Simulation summary

Task: estimate the PBEsol+DMFT result for ZrRh<sub>2</sub>Zn (space group Fm-3m).
Answer: electronic heat capacity coefficient γ 2.484 mJ/(mol K²)

Task: estimate the PBEsol+DMFT result for Nb<sub>2</sub>Mn<sub>2</sub>FeAl (space group Cmcm).
Answer: electronic heat capacity coefficient γ 91.32 mJ/(mol K²)

Task: estimate the PBEsol+DMFT result for VCo<sub>2</sub>Ge (space group I4/mmm).
Answer: electronic heat capacity coefficient γ 40.76 mJ/(mol K²)

Q: What does PBEsol+DMFT give for TaNb<sub>2</sub> (space group Fd-3m)?
A: The electronic heat capacity coefficient γ is 5.985 mJ/(mol K²).